Simulation summary

Within r2SCAN+rVV10, trigonal VMoTeSe3 in P3m1, trigonal is found to have a volume of the unit cell (Z = 1) of 130.7 Å³.
CuAu-type NaBi was studied in PBE+D3, where its conventional cell volume equals 55.67 Å³ and its number of atoms in the cell equals 2.
orthorhombic TaAg intermetallic in Cmmm, orthorhombic was studied in vdW-DF2, where its unit-cell volume (Z = 2) equals 76.99 Å³ and its volume per atom equals 19.25 Å³.
Li2SiSeS2 in Cc was studied in GGA-PBEsol, where its unit-cell volume equals 487.8 Å³, its number of atoms in the cell equals 24 and its volume per atom equals 20.32 Å³.
Within HSE, trigonal thorium protactinium oxide Th2PaO6 in P-3m1, trigonal is found to have a cell volume V (9 atoms) of 128.4 Å³.
Within GGA-PBEsol, tetragonal Zr2V2SiGe in I4mm, tetragonal is found to have a volume of the conventional unit cell of 194.8 Å³, a number of formula units Z of 2 and a volume per atom of 16.24 Å³.
hexagonal yttrium ruthenium tin germanide Y3RuSn3Ge2 in P-62m, hexagonal was studied in r²SCAN, where its cell volume (Z = 1) equals 201.9 Å³.
trigonal ordered Rb0.5K1.5NaSb in P3m1, trigonal was studied in HSE, where its volume of the unit cell (8 atoms) equals 310.5 Å³.
Within SevenNet-l3i5 (machine-learned potential), monoclinic Na2HPS4 in Cm, monoclinic (remark: doubtful: it relaxed to a cell whose proportions differ from the given one's by over 8%) is found to have a unit cell volume (16 atoms) of 383.8 Å³.
Within Stillinger-Weber (force field), Hg7S2Se2Te3 in R3m is found to have a cell volume (hexagonal axes, 42 atoms) of 1235 Å³.
trigonal B4As3S4 in P-3, trigonal was studied in r2SCAN+rVV10, where its cell volume V (Z = 4) equals 767.8 Å³.
Within r2SCAN+U, Sr8Co15MoO32 in Pm is found to have a cell volume (Z = 1) of 721.8 Å³.
tetragonal LaBi2Cu2O4S2 in I4/mmm, tetragonal was studied in r2SCAN+rVV10, where its cell volume equals 363.7 Å³ and its number of formula units Z equals 2.
tetragonal YHfTiRh3 intermetallic in I4/mmm, tetragonal was studied in r²SCAN, where its unit cell volume equals 417.6 Å³ and its number of atoms in the cell equals 24.
Within r2SCAN+rVV10, cubic La4P3Se in Pm-3m, cubic is found to have a unit cell volume of 221.4 Å³ and a number of atoms in the cell of 8.
Within r2SCAN+rVV10, triclinic Ir3Pt2Ni intermetallic in P-1, triclinic is found to have a volume of the unit cell (6 atoms) of 83.33 Å³.